First-principles data

r2SCAN+U predicts that calcite-type FeBO3 in R-3c (remark: in its own antiferromagnetic order) has a magnetic moment of 0.00 μB per formula unit. r2SCAN meta-GGA gives Rh5CoTi6 in Cmmm, no. 65 a magnetic moment of 0.00 μB per formula unit. r2SCAN+U predicts that FeNiCsF6 in Imma, no. 74 has a magnetic moment of 3.00 μB per formula unit. r2SCAN+rVV10 gives Ba2SbBSe5 in P-1, no. 2 a magnetic moment of 0.00 μB per formula unit. r2SCAN meta-GGA gives TiMg4N4 in P-1, no. 2 a magnetic moment of 0.00 μB per formula unit. r2SCAN+rVV10 gives 2H-NbSe2 in P63/mmc, no. 194 (remark: the magnetic order is undecided) a magnetic moment of 0.86 μB per formula unit. r2SCAN meta-GGA predicts that Bi2GdO4Br in P4/mmm, no. 123 has a magnetic moment of 0.00 μB per formula unit. DFT (PBE) predicts that NiFeMn2 in P2/m, no. 10 (remark: doubtful; another spin order may be lower) has a magnetic moment of 1.97 μB per formula unit. optB86b-vdW gives L21 AlMnCu2 a magnetic moment of 3.47 μB per formula unit. r2SCAN meta-GGA gives CrWN2 in Amm2 a magnetic moment of 0.00 μB per formula unit. r2SCAN meta-GGA predicts that ScCa2Si2 in P4/mbm, no. 127 has a magnetic moment of 0.00 μB per formula unit. optB86b-vdW predicts that Ni2In-type PtCs2 has a magnetic moment of 0.00 μB per formula unit.